DFT results

| Crystal | Space group | System | Method | Remark | κ$_{L}$ ∥ a (within one 100 nm grain) [W/(m·K)] | Lattice thermal conductivity along the b axis within a single 100 nm grain [W/(m·K)] | Grain-interior phonon thermal conductivity parallel to c at 100 nm grain size [W/(m·K)] |
|---|---|---|---|---|---|---|---|
| CuMn2InSe4 | I-42m | at 300 K | r²SCAN+rVV10 | - | 2.7 | 2.7 | 2.6 |
| SrTaO3 | Pnma | at 600 K | DFT (r2SCAN) | metallic, and in good metals electrons carry most of the heat; the lattice part leaves out scattering by electrons, so may be too high | 2.8 | 3.0 | 2.8 |
| rhombohedral lanthanum oxide fluoride | - | at a temperature of 300 K | DFT (r2SCAN) | - | 5.7 | 5.7 | 3.4 |
| Fe$_{2}$CaBa$_{3}$O$_{9}$ | P6$_{3}$/mmc | at a temperature of 300 K | r²SCAN+U | - | 2.0 | 2.0 | 2.4 |